{"formula": "TmTl(110) deposited on Sc₂Si₂O₇(110)", "xc": "r²SCAN+rVV10 with HSE06 band edges", "remark": "this method failed a lab check: a barrier's change between two metals on one substrate; 4f levels left out", "n-type barrier height [eV]": 1.02, "p-type barrier height [eV]": 5.36}
{"formula": "monoclinic TaNb₃C₄", "sg": "No. 11", "case": "3 GPa", "xc": "PBEsol", "volume per atom [Å^3/atom]": 10.9}